Within DFT (r2SCAN), LaAgAu2 (#59) is found to have a real relative permittivity (n² − k²) at 633 nm of -5.9 and an imaginary relative permittivity (2nk) at 633 nm of 17.
Within DFT (PBEsol), Ti2Fe2In (#127) is found to have a volume per atom of 14.6 Å^3/atom.
Within DFT (r2SCAN), Ti4C2SeS (#187) is found to have a plasma frequency ωp of 2.53 eV, an RMS Fermi velocity of 3.67 ×10⁵ m/s, an electrical resistivity times electron MFP of 32.9 ×10⁻¹⁶ Ω m², a minimum plasma frequency of 2.27 eV, an ωp,max of 2.66 eV and a ρλ along the most favorable axis of 29.5 ×10⁻¹⁶ Ω m².
La3YSc2O6 (C2/m) (+1% uniaxial strain along [001], other dimensions held) was studied in optPBE-vdW, where its DOS near EF (about ±0.4 eV) equals 0.364 states/eV per atom.
As measured, NaBiO3 (R-3) has a band gap of 2.6 eV. ilmenite-type sodium metabismuthate was studied in G0W0@r2SCAN, where its one-shot GW band gap equals 3.06 eV.
CaMg10Ag2 (Fmmm) was studied in DFT (r2SCAN), where its reflectance at a wavelength of 450 nm equals 79 %, its reflectance at a wavelength of 550 nm equals 80 %, its reflectance at a wavelength of 633 nm equals 79 % and its reflectance at a wavelength of 650 nm equals 79 %.
CeHf7O16 (P1) was studied in DFT (r2SCAN) (remark: signs depend on the cell's orientation), where its optical-phonon contribution to the Pockels tensor element r32 equals -4.45 pm/V, its optical-phonon contribution to the Pockels tensor element r31 equals -3.73 pm/V, its optical-phonon contribution to the Pockels tensor element r61 equals 2.68 pm/V, its optical-phonon contribution to the Pockels tensor element r12 equals 2.29 pm/V, its optical-phonon contribution to the Pockels tensor element r62 equals 2.11 pm/V and its optical-phonon contribution to the Pockels tensor element r43 equals -0.82 pm/V.
La3Zn2Sb3O14 (R-3m) was studied in r2SCAN shifted to the HSE06 gap, where its RI at 589 nm (polarization ⊥ c) equals 1.99 and its refractive index nc at 589 nm equals 2.01.
Within AM05, BaPtCuZn (#160) is found to have a heat of formation of -0.38 eV atom⁻¹.
Within r2SCAN+rVV10, Bi3TeBr7 (#156) is found to have a centroid of the occupied Te 5p PDOS (E_VBM = 0) of -1.21 eV, a number of electrons in occupied 4p states per Br atom of 5.4 and a centroid of the occupied Br 4p PDOS (E_VBM = 0) of -1.92 eV.
CuCoAs2O7 (P1) was studied in r2SCAN+U, where its electron effective mass in a direction tilted 8 degrees from the perpendicular to the ab plane equals 4.5 m₀, its electron effective mass at 9° from the normal to the ac plane equals 10 m₀ and its electron effective mass at 6° from the a axis equals 26 m₀.
Within r2SCAN shifted to the HSE06 gap, Ba8PtSi2O14 (#12) is found to have a refractive index n along [010] at λ = 589 nm of 1.91, a 589 nm refractive index for polarization 14° off the c-axis of 1.96 and a 589 nm refractive index along an indicatrix axis inclined at 35° to a of 1.99.
Ga6P2As3Sb (#25) was studied in PET-OMat-S (machine-learned potential), where its heat of formation equals -0.31 eV atom⁻¹.
Sc6CoSb2 (#189) was studied in DFT (r2SCAN), where its volume per atom equals 21.9 Å^3/atom.
Within DFT (r2SCAN), Ba2HfIrO6 (#194) is found to have a heat of formation of -2.75 eV atom⁻¹.
Within r2SCAN with HSE06 band edges, a nitrogen antisite on the gallium site in Zn2GaPN4 (#82) (in equilibrium with the host's decomposition products) is found to have a defect formation energy E^f for a mid-gap Fermi level of 8.33 eV.